Calculated properties

MgNb3Ni2B4 (Pmmm) by PBE => E_form -0.56 eV per atom
NiCu3 (P4/mmm) by r²SCAN => E_form 0.03 eV per atom
Rb2AgTmCl6 (Fm-3m) by r²SCAN+rVV10 => E_form -2.17 eV per atom
α-LiMgP by PBEsol => E_form -0.77 eV per atom
ZnSeO3 (zinc selenite) (P2_1/c) by PBEsol => E_form -1.13 eV per atom [experiment: ZnSeO3 (phase not stated): formation enthalpy -155.9 kcal/mol (298 K)]
SrPbSn (C2/m) by r²SCAN => E_form -0.51 eV per atom
WMoO4 (P-1) by r²SCAN => E_form -2.12 eV per atom
Ba2Sr2Sn3Si (Imm2) by PBEsol => E_form -0.64 eV per atom
Cr3O4 (chromium(II,III) oxide) (Immm) by r²SCAN+U => E_form -2.01 eV per atom [experiment: Cr3O4 (phase not stated): formation enthalpy -1417.5 kJ/mol (298 K)]
Nowotny–Juza LiMgAs by PET-OMat-S (machine-learned potential) => E_form -0.75 eV per atom
ThMnAsN (P4/nmm) by r²SCAN+rVV10 => E_form -1.46 eV per atom
Sn3Sb2Te3 (P4/mmm) by r²SCAN => E_form -0.14 eV per atom